Simulation summary

When the (01-11) surface of Ni2Ga3 [P-3m1] is calculated with RPBE (remark: on (01−11), O next to Ga, H to Ni), the barrier to splitting gaseous H2O in RPBE is 0.64 eV, the barrier to splitting adsorbed H2O in RPBE is 0.80 eV, the transition-state energy for splitting H2O in RPBE is 0.64 eV and the energy of H2O's fragments side by side in RPBE is -0.01 eV.